Calculated properties

formula  symmetry  theory  result
Bi₃CaTi  Pbcm, No. 57  r2SCAN+rVV10  theoretical energy gap including spin-orbit interaction 0.00 eV
Ba2AuAt  R-3m  r2SCAN+rVV10  theoretical Eg 0.00 eV